First-principles data

Crystal  Space group  Theory  Vibrational entropy S_vib at T = 50 K [J/(mol K)]  Vibrational entropy S_vib at T = 100 K [J/(mol K)]  Vibrational entropy S_vib at T = 200 K [J/(mol K)]  Vibrational entropy S_vib at T = 298 K [J/(mol K)]  Vibrational entropy S_vib at T = 600 K [J/(mol K)]  Vibrational entropy S_vib at T = 1000 K [J/(mol K)]
CoMnSc2O6  P21/c  r2SCAN+U  6  31  102  168  317  438
Sr2ZnCoO2Se2  P3m1  DFT-r2SCAN  28.0  87.2  184.0  252.8  384.0  484.8
Cu2GaCrO4  P-3m1  r2SCAN+U  12.0  41.6  102.4  156.8  275.2  372.8
AgZn2AlSe4  I-42m  DFT-r2SCAN  45.6  115.2  221.6  294.4  428.8  529.6
BaSrSn  Pnma  DFT-r2SCAN  32.7  73.2  121.8  150.9  202.8  240.9
kappa-phase Zr9Mo4O3  -  DFT-r2SCAN  27  125  314  451  715  917
SrCaLaBiO6  Pc  DFT-r2SCAN  20  69  164  241  398  522
Sr2YCu2AlO7  Ima2  DFT-r2SCAN  20  75  192  287  488  646
Ca2Si5N8  Cc  DFT-r2SCAN  6  34  110  186  378  550
ScGeNbO6  P42nm  DFT-r2SCAN  5.4  27.9  89.1  147.6  279.0  387.9
Co2GeO3  P-1  r2SCAN+U  10.2  36.0  90.6  135.6  228.6  302.4
Ca2Mg(BO3)2  C2/m  DFT-r2SCAN  7  36  110  175  322  450
thallium(III) fluoride (TlF3)  Pnma  DFT-r2SCAN  11.6  34.8  78.8  111.6  176.8  226.8
SrAt2  P-3m1  r2SCAN+rVV10  50.7  93.3  142.5  171.9  223.8  261.9
La6SbO12  R-3  DFT-r2SCAN  38  135  327  479  781  1018
BiAs2S4  P1  r2SCAN+rVV10  42.0  98.0  187.6  249.2  366.1  454.3